First-principles data

PW91 predicts that Sr2TiSnO6 (P4/mmm) has a volume of the unit cell of 131.7 Å³, a number of formula units Z of 1 and a volume per atom of 13.17 Å³.

DFT (r2SCAN) gives TiRh₃ (P6₃/mmc, #194) a volume of the unit cell of 111.9 Å³, a number of formula units Z of 2 and a volume per atom of 13.99 Å³.

DFT (r2SCAN) gives MgAu₄P₂ (P4₂/mnm, #136) a volume of the unit cell (Z = 2) of 261.8 Å³.

DFT (r2SCAN) predicts that Gd₂Fe₂Ru₃Ga₉ (I4/mmm, #139) has a volume of the unit cell (Z = 2) of 501.8 Å³.